At the r2SCAN+rVV10 shifted to the HSE06 gap level, Rb₂Tl₃Br₅ (rubidium thallium bromide) (C2/m) shows a b-axis refractive index at 589 nm of 1.94, a principal refractive index at 589 nm (axis nearly normal to the ab plane) of 2.03 and a refractive index at 589 nm for light polarized at 4° to a of 2.07.